Calculated properties

[BLYP] monoclinic C2Th: cell volume V = 197.8 Å³, number of atoms in the cell = 12
[WC] HfO5W [I4mm]: cell volume V (14 atoms) = 267.6 Å³, volume per atom = 19.12 Å³
[rev-vdW-DF2] H3Li5 [P-3m1]: cell volume V (Z = 1) = 86.56 Å³
[DFT (PBEsol)] AsFMgO4Zn [C2/c]: cell volume V (Z = 4) = 362.3 Å³
[HISS] Al3Ni5 [P3m1] (remark: doubtful: the cell isn't fully relaxed): cell volume V = 98.83 Å³, number of atoms in the cell = 8
[SevenNet-0 (machine-learned potential)] IrMo7 [Fm-3m]: cell volume V = 505.6 Å³, number of atoms in the cell = 32, volume per atom = 15.80 Å³
[DFT (PBEsol)] NiZnSe2 [R-3m]: cell volume V (hexagonal axes) = 197.6 Å³, number of formula units Z = 3, volume per atom = 16.46 Å³
[DFT (PBEsol)] STe [P1]: cell volume V = 157.2 Å³, number of formula units Z = 3